Calculated properties

Calculations on InSiCN (P3m1, no. 156) with PET-OMat-S (machine-learned potential) yield an E_f of -0.06 eV atom⁻¹.
With r2SCAN meta-GGA, we obtain for RuTa2O7F (Cmmm, no. 65) a F 2p orbital occupancy per atom of 5.5 and a centroid of the occupied F 2p PDOS (E_VBM = 0) of -5.02 eV.
Calculations on CrMn3Ga2C2 (P3m1, no. 156) with r2SCAN meta-GGA yield a mean Bader charge on chromium atoms of 1.00 e, a mean Bader charge on manganese atoms of 0.83 e, a mean Bader charge on gallium atoms of -0.33 e and a mean Bader charge on carbon atoms of -1.41 e.
Calculations on RbZn4P3 (P4/mmm, no. 123) with DD-RSH-CAM with spin-orbit coupling yield a theoretical energy gap of 1.32 eV.
Calculations on Mg3PtGa3Si2 (P-62m, no. 189) with r2SCAN meta-GGA yield a Ga–Si nearest-neighbor distance of 2.54 Å, a Pt–Ga nearest-neighbor distance of 2.61 Å and a Mg–Pt nearest-neighbor distance of 2.69 Å.
Calculations on Ba3Au2Ge4 (C2/m) with DFT (PBEsol) (remark: without LO-TO splitting) yield a highest-frequency Γ mode without LO–TO splitting of 216 cm^-1.
Calculations on La2Ni2Ag3 (C2/m) with r2SCAN meta-GGA yield an Ag 4d orbital occupancy per atom of 9.8 and a mean energy of the filled silver 4d states measured from the Fermi level of -5.11 eV.
With MACE-MPA-0 (machine-learned potential), we obtain for Mg2LaNbO6 (I4/m, no. 87) a lowest Γ-point phonon frequency excluding acoustic modes (imaginary reported as negative) of -293.9 cm^-1.
With r2SCAN meta-GGA, we obtain for YScNi2Al4 (Amm2, no. 38) a Drude plasma energy ħΩ_p of 3.88 eV, a √⟨v_F²⟩ of 4.82 ×10⁵ m/s, a ρ0 × λ of 17.2 ×10⁻¹⁶ Ω m², a ħω_p,min of 2.86 eV, a largest intraband plasma frequency of 4.75 eV and a best-axis ρλ of 11.8 ×10⁻¹⁶ Ω m².
With revTPSS, we obtain for the (110) surface of TiSnS4 (Imma) (5.0 Å film) a conduction band minimum below the vacuum level of 5.07 eV.
Calculations on YMgSb (I4/mmm, no. 139) with r2SCAN+rVV10 yield an imaginary part of the interband dielectric function at 0.5 eV of 21, an imaginary part of the interband dielectric function at 0.75 eV of 25, an imaginary part of the interband dielectric function at 1 eV of 16, an imaginary part of the interband dielectric function at 1.25 eV of 13, an imaginary part of the interband dielectric function at 1.5 eV of 13 and an imaginary part of the interband dielectric function at 2 eV of 11.
With r2SCAN+rVV10 with HSE06 band edges, we obtain for wolframite-type zinc tungstate (010)/cubic Ca3SnO(100) a valence band discontinuity ΔEv (positive if higher in ZnWO4) of -4.62 eV and a conduction band discontinuity ΔEc (positive if higher in ZnWO4) of -0.515 eV.
With HSE06 hybrid DFT, we obtain for ortho-II Ba4Y2Cu6O13 a theoretical energy gap of 0.00 eV.
Calculations on neutral H at an interstitial site in Y3PdIn2Al3 (P31m, no. 157) (calculated in a cell of 27 atoms) with r2SCAN meta-GGA yield a greatest distance moved by any host atom of 0.104 Å.
With r2SCAN+SOC, we obtain for lautite (CuAsS) (remark: The undoped crystal's own electrons and holes change the coefficient by 10 μV/K or more up to 10¹⁹ per cm³ at 300 K, up to 10²⁰ at 600 K and up to 10²⁰ at 900 K, and the second set's often at heavier doping and lower temperature too. Those values, of which some even have their sign reversed, hang on the overlap, and on giving electrons and holes the same relaxation time. r2SCAN can close a real gap. HSE06 gives these bands a gap of 0.57 eV) an intrinsic carrier concentration at 300 K of 9.2e+18 cm^-3, an intrinsic carrier concentration at 600 K of 3.5e+19 cm^-3 and an intrinsic carrier concentration at 900 K of 8e+19 cm^-3.
Calculations on the 193Ir nuclear gamma resonance (NGR) spectrum of TiNbWIr (F-43m, no. 216) with r2SCAN meta-GGA yield a δIS (Ir, rel. to Ir metal) of 1.40 mm/s and a quadrupolar splitting for Ir of 0.00 mm/s.
With r2SCAN+rVV10 shifted to the HSE06 gap, we obtain for Cs3Ho2TmTe6 (C2/m) (remark: 4f levels left out) a theoretical absorption onset relative to the band gap of 0.96 eV, an energy at which direct absorption first reaches 10 per micrometre of 2.95 eV, a direct absorption coefficient at 589 nm of 0.00 per μm and a limiting efficiency of a 0.5-micrometre-thick solar cell based on the direct absorption spectrum of 4.0 %.
With r2SCAN+U, we obtain for TlCrMo2O8 (Pnma, no. 62) a magnetization M of 0.00 μ_B/atom.
With r2SCAN meta-GGA, we obtain for PaFeAl2 (Cmcm, no. 63) a G of 61 GPa and an elastic modulus of 154 GPa.
With r2SCAN meta-GGA, we obtain for Cu3Zn (Imm2) a Cu 3d contribution to N(EF) in states per eV per Cu atom of 0.081 and a Zn 3d contribution to N(EF) in states per eV per Zn atom of 0.007.
Calculations on a substitutional C impurity at the N site in antiperovskite Ca3BiN (Pm-3m, no. 221) (at the chemical potential limit most favorable to the defect) with r2SCAN with HSE06 band edges yield a charge-state 0 formation energy (EF at the VB maximum) of 1.14 eV and a charge-state -1 formation energy (EF at the VB maximum) of 1.70 eV.
With Boltzmann transport with scattering in proportion to the density of states (r2SCAN's bands fitted to HSE06's, with spin-orbit coupling), we obtain for ZnGaAlSiN4 (I-4, no. 82) (temperature: 600, bands: hse06, doping: 21) a Seebeck coefficient at 600 K and a hole concentration of 10²¹ cm⁻³ with a scattering rate proportional to the density of states of 166 μV/K.
With r2SCAN meta-GGA, we obtain for BaPo (Fm-3m) a high-frequency dielectric constant ε∞ (r2SCAN) of 6.02.
With r2SCAN with HSE06 band edges, we obtain for Al on Be's site in BeCN2 (I-42d) a (+/−) CTL above the VBM of 3.71 eV, a (+/−) CTL below the CBM of 2.10 eV, a (−/3−) CTL above the VBM of 4.97 eV and a (−/3−) CTL below the CBM of 0.84 eV.